Simulation summary

Formula & Symmetry & System & Functional & Frequency below which heat is carried (50%) [cm-1] & Frequency below which heat is carried (90%) [cm-1] \\
\hline
RuO$_{2}$F & Pnna & at 600 K & DFT (r2SCAN) & 61 & 216 \\